Computed values

Calculations on LaTa₇O₁₉ (P6̄c2, #188) (at 300 kelvin) with r²SCAN yield an ω at 50% κ_ph accumulation of 38 cm⁻¹.